Computed values

NiTi2NbN5 in P-1 was studied in r2SCAN meta-GGA, where its crystal density equals 5.46 g/cm^3, its ΔE vs. competing phases equals 122 meV per atom and its cohesive energy equals 6.02 eV/atom.